Simulation summary

BiMnGeO<sub>5</sub> in C2/c by HSE06 → calculated direct band gap 3.05 eV, calculated band gap including spin-orbit coupling 3.02 eV
Ni<sub>5</sub>O<sub>8</sub> in R-3m by HSE06 → calculated direct band gap 2.34 eV, crystallographic density D<sub>x</sub> 5.26 g/cm³, formation energy with respect to competing phases 167 meV per atom
HgCd2ZnSe4 in I-42m by HSE06 → calculated direct band gap 1.18 eV, calculated band gap including spin-orbit coupling 1.05 eV, crystallographic density D<sub>x</sub> 6.09 g/cm³, formation energy with respect to competing phases 7 meV per atom
Ag<sub>3</sub>NiNbO<sub>5</sub> in P-1 by r2SCAN+U → calculated direct band gap 0.47 eV
Na<sub>2</sub>MnNpCl<sub>8</sub> in P2/m by HSE06 → calculated direct band gap 2.43 eV
C<sub>8</sub>H<sub>15</sub>NO<sub>6</sub> in P2<sub>1</sub> by HSE06 → calculated direct band gap 6.40 eV, calculated band gap including spin-orbit coupling 6.37 eV
LiAgUBr<sub>6</sub> in Pnn2 by HSE06 → calculated direct band gap 2.71 eV
Na14Mg2O9 in P-3 by HSE06 → calculated direct band gap 3.47 eV, calculated band gap including spin-orbit coupling 3.45 eV
KPa<sub>2</sub>O<sub>5</sub>F in P4/mmm by r2SCAN → calculated direct band gap 3.63 eV, calculated band gap including spin-orbit coupling 2.77 eV
NdTiTaO<sub>6</sub> in Pna2<sub>1</sub> by HSE06 (remark: 4f levels left out) → calculated direct band gap 4.72 eV
ScIn(OCN)2(OH)4 in P1 by HSE06 → calculated direct band gap 6.54 eV, calculated band gap including spin-orbit coupling 6.32 eV, crystallographic density D<sub>x</sub> 2.52 g/cm³, formation energy with respect to competing phases 107 meV per atom
pyrochlore Yb<sub>2</sub>Ti<sub>2</sub>O<sub>7</sub> by r2SCAN → calculated direct band gap 0.67 eV, calculated band gap including spin-orbit coupling 0.57 eV